Within DFT-r2SCAN, Sr2DySbO6 in P21/c is found to have an atomic volume of 14.1 Å³/atom.
A statistically disordered mixed crystal of Ta2.25Ti0.75Ge in I-4 was studied in DFT-r2SCAN, where its atomic volume equals 17.1 Å³/atom.